| Formula | Symmetry | System | experiment | Theory | Theoretical minimum direct band gap [eV] |
|---|---|---|---|---|---|
| rock-salt MgSe | Fm-3m | +1.5% uniaxial strain along [110] | unstrained MgSe (zinc blende, F-43m): band gap 4.05 eV (300 K) | HSE06@PBE | 3.431 |
| zinc-blende ZnSe | F-43m | -1% uniaxial strain along [111] | unstrained ZnSe (F-43m): band gap 2.7 eV (bulk) | DFT (PBEsol) | 1.209 |
| MgGeO2 | P4/nmm, no. 129 | on the lattice of MgSnO2 | - | DFT (PBEsol) | 0.992 |
| cassiterite (SnO2) | - | at 8 GPa | SnO2 (rutile, P42/mnm) at ambient pressure: band gap 3.5 eV | LAK | 2.363 |
| antifluorite Li2Se | Fm-3m, no. 225 | +1% uniaxial strain along [111] | - | GLLB-SC | 5.810 |
| HfZr3O8 | Amm2, no. 38 | -3% biaxial strain in the (001) plane | - | HSE06@PBE | 6.490 |
| KSbO3 | R-3 | - | - | HSE06@PBE | 4.719 |
| zinc-blende BAs | - | +1.6% uniaxial strain along [001] | unstrained BAs (F-43m): smallest direct gap 4.12 eV (298 K, ellipsometry) | HSE06@PBE | 3.986 |